HSE06+D3(BJ) predicts that a Te-on-S substitution (TeS) (next to 2 Sn and 1 Zr) in zirconium titanium tin sulfide ZrTiSn2S8 in P2/m (site fraction 1/16) has a N(E) within ~0.4 eV of EF of 0.095 states/eV per atom.

DFT-r2SCAN gives rhombohedral ErOF (remark: 4f levels left out) a ∂Eg/∂p of 10.9 meV/GPa, a calculated derivative of the band gap with respect to ln V of -1.75 eV, a calculated volume deformation potential of the minimum direct band gap of -1.75 eV and a bulk modulus B of 160 GPa.

r2SCAN+rVV10 predicts that beta-GeS2 has a bulk modulus B0 of 15 GPa. Experiment gives GeS2 (amorphous) a bulk modulus of 13.5 GPa.

PET-MAD-S 1.6+D3(BJ) (machine-learned potential) gives MgHgS2 in R-3m an elastic constant C11 of 63.13 GPa, an elastic constant C12 of 27.05 GPa, an elastic constant C13 of 30.25 GPa, an elastic constant C33 of 218.4 GPa and an elastic constant C44 of -6.66 GPa.

DFT-HSE06 predicts that intermetallic Au7Ag in Fm-3m has a calculated electronic band gap of 0.0 eV.

r2SCAN+U predicts that NaCo(CO3)(PO4) in P2_1 has a Co quadrupolar coupling magnitude of 148 MHz, a highest-frequency Co NQR line of 31.3 MHz, a Vzz(C) of 2.51 ×10²¹ V/m², an asymmetry parameter of the electric field gradient at C of 0.74, a Vzz(P) of -1.01 ×10²¹ V/m² and an asymmetry parameter of the electric field gradient at P of 0.85.

r2SCAN+rVV10 gives Rb4AgI2Br in P2/m a convex hull distance ΔE_hull of 83 meV atom⁻¹, a cohesion energy of 2.63 eV per atom, a mass per unit volume of 3.57 g/cm^3 and a formation energy per atom including spin-orbit coupling of -1.260 eV per atom.

r2SCAN shifted to the HSE06 gap gives the neptunium tantalum oxide NpTa3O10 in Fddd a na(589 nm) of 2.01, an index of refraction along b at a wavelength of 589 nm of 2.00 and a refractive index nc at 589 nm of 2.12.